First-principles data

URh3B in Pm-3m, no. 221 by r2SCAN => Rh–B nearest-neighbor distance 2.10 Å, U–Rh nearest-neighbor distance 2.97 Å
Sm3Os4Ge13 in Pm-3n by r2SCAN => Os–Ge nearest-neighbor distance 2.50 Å, Ge–Ge nearest-neighbor distance 2.62 Å, Sm–Os nearest-neighbor distance 3.21 Å
vimsite (calcium metaborate dihydrate) by r2SCAN => H–O nearest-neighbor distance 0.97 Å, B–O nearest-neighbor distance 1.45 Å, Ca–O nearest-neighbor distance 2.34 Å
Sc3Cu3Bi4 in I-43d, no. 220 by r2SCAN => Cu–Bi nearest-neighbor distance 2.66 Å, Sc–Cu nearest-neighbor distance 2.92 Å
Y16Mg3Rh4Al in R3m by r2SCAN => Y–Rh nearest-neighbor distance 2.81 Å, Mg–Mg nearest-neighbor distance 3.03 Å, Mg–Al nearest-neighbor distance 3.06 Å, Y–Al nearest-neighbor distance 3.23 Å, Y–Mg nearest-neighbor distance 3.35 Å
Ag3Mn2Cl8 in C2/m, no. 12 by r²SCAN+U+rVV10 => Mn–Cl nearest-neighbor distance 2.44 Å, Ag–Cl nearest-neighbor distance 2.56 Å
KI2 in C2/m, no. 12 by r²SCAN+rVV10 => I–I nearest-neighbor distance 2.82 Å, K–I nearest-neighbor distance 3.47 Å
Bi2NiSnO6 in P2_1/c, no. 14 by r²SCAN+U => Sn–O nearest-neighbor distance 2.07 Å, Ni–O nearest-neighbor distance 2.09 Å, Bi–O nearest-neighbor distance 2.24 Å
RbCdAuS2 in P2/c, no. 13 by r²SCAN+rVV10 => Au–S nearest-neighbor distance 2.31 Å, Cd–S nearest-neighbor distance 2.60 Å, Rb–S nearest-neighbor distance 3.37 Å
Hf2ZnIn in P4/mmm, no. 123 by r2SCAN => Hf–Zn nearest-neighbor distance 2.87 Å, In–In nearest-neighbor distance 3.05 Å
TbCoSi2 in Cmcm, no. 63 by r2SCAN => Co–Si nearest-neighbor distance 2.21 Å, Tb–Si nearest-neighbor distance 3.02 Å
niobium ditelluride in R-3m, no. 166 by r²SCAN+rVV10 => Nb–Te nearest-neighbor distance 2.80 Å
Mg3Pt4In in I4/mmm, no. 139 by r2SCAN => Mg–Pt nearest-neighbor distance 2.74 Å, Pt–In nearest-neighbor distance 2.80 Å
ZrVCo in Amm2, no. 38 by r2SCAN => V–Co nearest-neighbor distance 2.42 Å, V–V nearest-neighbor distance 2.43 Å, Zr–Co nearest-neighbor distance 2.84 Å
Cs3AgF7 in P4/mbm, no. 127 by r2SCAN => Ag–F nearest-neighbor distance 1.90 Å, Cs–F nearest-neighbor distance 2.92 Å
Pd8Au2Te in Immm, no. 71 by r2SCAN => Pd–Te nearest-neighbor distance 2.55 Å, Pd–Au nearest-neighbor distance 2.74 Å, Pd–Pd nearest-neighbor distance 2.74 Å